r²SCAN predicts that amorphous Ni4W3B2P alloy (remark: a learned potential made the glass; not converged) has a Seebeck coefficient at room temperature of -0.2 uV/K.

r²SCAN predicts that amorphous WTa alloy (atomic ratio W:Ta = 64:36) (remark: a learned potential made the glass; some cells are partly ordered; not converged) has a Seebeck coefficient at room temperature of 0.7 uV/K.

r²SCAN predicts that amorphous NiWB alloy (atomic ratio Ni:W:B = 50:33:17) (remark: a learned potential made the glass; not converged) has a Seebeck coefficient at room temperature of 2.2 uV/K.